Computed values

Au4GeP10 (R3m) by r2SCAN meta-GGA → energy above hull (E_hull) 35 meV/atom, atomization energy per atom 3.52 eV per atom, electronic density of states at the Fermi level N(E_F) 0.10 per eV per atom, γ_bare 3.5 mJ/(mol K²), density 6.82 g/cm³, E_form (SOC) -0.099 eV per atom
Sc2Rh6B (Fm-3m) by r2SCAN meta-GGA → energy above hull (E_hull) 0.0 meV/atom, atomization energy per atom 6.02 eV per atom, electronic density of states at the Fermi level N(E_F) 0.59 per eV per atom, γ_bare 12.51 mJ/(mol K²), density 9.44 g/cm³
Ca6Pd5Au (Immm) by r2SCAN meta-GGA → energy above hull (E_hull) 14 meV/atom, atomization energy per atom 3.73 eV per atom, electronic density of states at the Fermi level N(E_F) 0.25 per eV per atom, γ_bare 7.0 mJ/(mol K²), density 6.15 g/cm³, E_form (SOC) -0.691 eV per atom
Ta5Mn (C2/m) by r2SCAN meta-GGA → energy above hull (E_hull) 69 meV/atom, atomization energy per atom 7.15 eV per atom, electronic density of states at the Fermi level N(E_F) 0.91 per eV per atom, γ_bare 12.90 mJ/(mol K²), density 15.82 g/cm³, E_form (SOC) 0.011 eV per atom
BaSc2Bi2O (P4/mmm) by r2SCAN+rVV10 → energy above hull (E_hull) 24 meV/atom, atomization energy per atom 4.88 eV per atom, electronic density of states at the Fermi level N(E_F) 0.15 per eV per atom, γ_bare 2.10 mJ/(mol K²), density 7.09 g/cm³, E_form (SOC) -1.773 eV per atom
Zr2Pt2Cu2InAl (P-4m2) by r2SCAN meta-GGA → energy above hull (E_hull) 39 meV/atom, atomization energy per atom 5.30 eV per atom, electronic density of states at the Fermi level N(E_F) 0.36 per eV per atom, γ_bare 6.80 mJ/(mol K²), density 10.54 g/cm³, E_form (SOC) -0.731 eV per atom
AgPdO2 (Pmmm) by r2SCAN meta-GGA → energy above hull (E_hull) 38 meV/atom, atomization energy per atom 3.56 eV per atom, electronic density of states at the Fermi level N(E_F) 0.38 per eV per atom, γ_bare 3.56 mJ/(mol K²), density 7.50 g/cm³
La6RhAu2 (P2_1/c) by r2SCAN meta-GGA → energy above hull (E_hull) 40 meV/atom, atomization energy per atom 4.58 eV per atom, electronic density of states at the Fermi level N(E_F) 0.98 per eV per atom, γ_bare 20.88 mJ/(mol K²), density 7.60 g/cm³, E_form (SOC) -0.607 eV per atom
Ti3W2MoB4 (Amm2) by r2SCAN meta-GGA → energy above hull (E_hull) 41 meV/atom, atomization energy per atom 6.72 eV per atom, electronic density of states at the Fermi level N(E_F) 0.32 per eV per atom, γ_bare 7.5 mJ/(mol K²), density 9.56 g/cm³, E_form (SOC) -0.669 eV per atom
SrCa2F (Fd-3m) by r2SCAN+rVV10 → energy above hull (E_hull) 85 meV/atom, atomization energy per atom 3.34 eV per atom, electronic density of states at the Fermi level N(E_F) 0.41 per eV per atom, γ_bare 3.88 mJ/(mol K²), density 2.13 g/cm³
K4MgF5 (I4/m) by r2SCAN meta-GGA → energy above hull (E_hull) 51 meV/atom, atomization energy per atom 3.86 eV per atom, electronic density of states at the Fermi level N(E_F) 0.11 per eV per atom, γ_bare 2.6 mJ/(mol K²), density 2.32 g/cm³
Mg4ZnGa5 (P4/mmm) by r2SCAN meta-GGA → energy above hull (E_hull) 99 meV/atom, atomization energy per atom 2.31 eV per atom, electronic density of states at the Fermi level N(E_F) 0.33 per eV per atom, γ_bare 7.7 mJ/(mol K²), density 4.65 g/cm³
Nb2NiGa3 (P6_3/mmc) by r2SCAN meta-GGA → energy above hull (E_hull) 0.0 meV/atom, atomization energy per atom 4.82 eV per atom, electronic density of states at the Fermi level N(E_F) 0.30 per eV per atom, γ_bare 4.20 mJ/(mol K²), density 8.64 g/cm³
Tb3SiBr3 (I4132) by r2SCAN+rVV10 → energy above hull (E_hull) 0.0 meV/atom, electronic density of states at the Fermi level N(E_F) 0.31 per eV per atom, γ_bare 5.04 mJ/(mol K²), density 6.51 g/cm³
La3CuN (Pnma) by r2SCAN meta-GGA → energy above hull (E_hull) 0.0 meV/atom, atomization energy per atom 4.80 eV per atom, electronic density of states at the Fermi level N(E_F) 0.60 per eV per atom, γ_bare 7.05 mJ/(mol K²), density 6.62 g/cm³
YMg4Zn (Pmma) by r2SCAN meta-GGA → energy above hull (E_hull) 50 meV/atom, atomization energy per atom 2.19 eV per atom, electronic density of states at the Fermi level N(E_F) 0.40 per eV per atom, γ_bare 5.70 mJ/(mol K²), density 3.06 g/cm³
Ta3Cr2Ru (P4/mmm) by r2SCAN meta-GGA → energy above hull (E_hull) 39 meV/atom, atomization energy per atom 6.36 eV per atom, electronic density of states at the Fermi level N(E_F) 0.44 per eV per atom, γ_bare 6.18 mJ/(mol K²), density 13.77 g/cm³, E_form (SOC) -0.180 eV per atom
Sc2Pd3Pt3 (Pmmm) by r2SCAN meta-GGA → energy above hull (E_hull) 2 meV/atom, atomization energy per atom 5.67 eV per atom, electronic density of states at the Fermi level N(E_F) 0.72 per eV per atom, γ_bare 13.52 mJ/(mol K²), density 13.13 g/cm³, E_form (SOC) -0.978 eV per atom
Fe6IrGe (R-3m) by r2SCAN meta-GGA → energy above hull (E_hull) 38 meV/atom, atomization energy per atom 4.96 eV per atom, electronic density of states at the Fermi level N(E_F) 0.63 per eV per atom, γ_bare 11.84 mJ/(mol K²), density 9.96 g/cm³, E_form (SOC) -0.082 eV per atom
Ce3Pb4Sn3 (Cmmm) by r2SCAN meta-GGA → energy above hull (E_hull) 5 meV/atom, atomization energy per atom 3.88 eV per atom, electronic density of states at the Fermi level N(E_F) 0.61 per eV per atom, γ_bare 14.3 mJ/(mol K²), density 9.20 g/cm³, E_form (SOC) -0.602 eV per atom
Ca3CeMn4O12 (Pm) by r2SCAN+U → energy above hull (E_hull) 11 meV/atom, electronic density of states at the Fermi level N(E_F) 0.15 per eV per atom, γ_bare 6.8 mJ/(mol K²), density 5.13 g/cm³
PaPu2ZrN4 (P2/m) by r2SCAN meta-GGA → energy above hull (E_hull) 5 meV/atom, atomization energy per atom 6.50 eV per atom, electronic density of states at the Fermi level N(E_F) 0.33 per eV per atom, γ_bare 6.16 mJ/(mol K²), density 12.5 g/cm³, E_form (SOC) -1.793 eV per atom
Ni2Pt2SnSi (P4mm) by r2SCAN meta-GGA → energy above hull (E_hull) 118 meV/atom, atomization energy per atom 5.19 eV per atom, electronic density of states at the Fermi level N(E_F) 0.24 per eV per atom, γ_bare 3.36 mJ/(mol K²), density 12.62 g/cm³, E_form (SOC) -0.398 eV per atom
Ni3Co2Sb(PO4)6 (P1) by r2SCAN+U → energy above hull (E_hull) 110 meV/atom, electronic density of states at the Fermi level N(E_F) 0.12 per eV per atom, γ_bare 10.1 mJ/(mol K²), density 3.79 g/cm³, E_form (SOC) -1.900 eV per atom
Sc3Zr3RuTe2 (P-62m) by r2SCAN meta-GGA → energy above hull (E_hull) 83 meV/atom, atomization energy per atom 5.13 eV per atom, electronic density of states at the Fermi level N(E_F) 0.45 per eV per atom, γ_bare 9.54 mJ/(mol K²), density 6.61 g/cm³, E_form (SOC) -0.683 eV per atom
Cs2NaCu2Cl6 (C2/m) by r2SCAN+rVV10 → energy above hull (E_hull) 38 meV/atom, atomization energy per atom 3.29 eV per atom, electronic density of states at the Fermi level N(E_F) 0.57 per eV per atom, γ_bare 14.7 mJ/(mol K²), density 3.39 g/cm³
Sr5Ge7 (P-62m) by r2SCAN meta-GGA → energy above hull (E_hull) 46 meV/atom, atomization energy per atom 3.61 eV per atom, electronic density of states at the Fermi level N(E_F) 0.33 per eV per atom, γ_bare 9.4 mJ/(mol K²), density 4.78 g/cm³
Sc2Pd4In3 (P-3m1) by r2SCAN meta-GGA → energy above hull (E_hull) 59 meV/atom, atomization energy per atom 4.27 eV per atom, electronic density of states at the Fermi level N(E_F) 0.42 per eV per atom, γ_bare 8.82 mJ/(mol K²), density 8.77 g/cm³
CaPt5As (R-3) by r2SCAN meta-GGA → energy above hull (E_hull) 26 meV/atom, atomization energy per atom 5.36 eV per atom, electronic density of states at the Fermi level N(E_F) 0.55 per eV per atom, γ_bare 9.10 mJ/(mol K²), density 14.9 g/cm³, E_form (SOC) -0.564 eV per atom
SrPd2Si (Cmcm) by r2SCAN meta-GGA → energy above hull (E_hull) 37 meV/atom, atomization energy per atom 4.42 eV per atom, electronic density of states at the Fermi level N(E_F) 0.39 per eV per atom, γ_bare 3.64 mJ/(mol K²), density 6.59 g/cm³
Sc8Co2Ru (C2/m) by r2SCAN meta-GGA → energy above hull (E_hull) 39 meV/atom, atomization energy per atom 4.57 eV per atom, electronic density of states at the Fermi level N(E_F) 1.05 per eV per atom, γ_bare 27.3 mJ/(mol K²), density 4.50 g/cm³
In5Bi2 (C2/m) by r2SCAN+rVV10 → energy above hull (E_hull) 41 meV/atom, atomization energy per atom 2.60 eV per atom, electronic density of states at the Fermi level N(E_F) 0.44 per eV per atom, γ_bare 7.28 mJ/(mol K²), density 8.06 g/cm³, E_form (SOC) 0.020 eV per atom